{"formula": "trigonal ScTi2N3", "sg": "P-3m1", "xc": "r2SCAN, at 300 K with vibrations", "V(300 K) from r2SCAN with phonon contributions [Å^3/atom]": 10.13}
{"formula": "orthorhombic ScGeSi", "sg": "Cmcm", "xc": "r2SCAN, at 300 K with vibrations", "V(300 K) from r2SCAN with phonon contributions [Å^3/atom]": 17.94}